CaMnRhP2 in I-4m2 by r²SCAN → unit-cell volume 154.1 Å³, number of atoms in the cell 10
ScNi in Pm-3m, no. 221 by GGA-PBEsol → unit cell volume 30.47 Å³, number of atoms in the cell 2
Mg5VO6 in C2/m, no. 12 by HSE06 → volume of the conventional unit cell 226.1 Å³, number of atoms in the cell 24
ScPb2BiO6 in Amm2, no. 38 by TPSS → volume of the conventional unit cell 297.2 Å³, number of formula units Z 2, volume per atom 14.86 Å³
α-SnCN2H5I3 in Amm2, no. 38 by r²SCAN → cell volume (24 atoms) 520.9 Å³, volume per atom 21.70 Å³
inverse Heusler Mn2CoSi by GGA-PBEsol → conventional cell volume 170.8 Å³, number of formula units Z 4
Nb14Sn3Bi2 in P4mm by r2SCAN+rVV10 → volume of the unit cell (Z = 1) 404.5 Å³
Y2ScAlS6 in R3, no. 146 by MACE-MPA-0+D3(BJ) (machine-learned potential) → conventional cell volume (hexagonal axes, Z = 3) 634.1 Å³